Computed values

- intermetallic BaInSn4 (Immm, #71): r2SCAN meta-GGA density of electronic states at εF 0.34 per eV per atom
- BaMnO2 (I-42d): r2SCAN meta-GGA max. AM spin splitting 0.04 eV, energy gain of the most stable altermagnetic configuration over the lowest non-altermagnetic one 18.4 meV per magnetic atom
- B1 Bi2 Ti6 (P-62m, #189): r2SCAN meta-GGA real part of the dielectric function at 633 nm -1.2, imaginary part of the dielectric constant at a wavelength of 633 nm 18
- Cr1 O6 Sc1 Te1 (P-31c, #163): r2SCAN+U formation energy from the elements -2.33 eV/atom